{"compound": "FeAl", "space_group": "Imma", "method": "HSE06", "remark": "doubtful: it relaxed to a cell whose proportions differ from the given one's by over 8%", "cell volume (8 atoms) [Å³]": 106.5}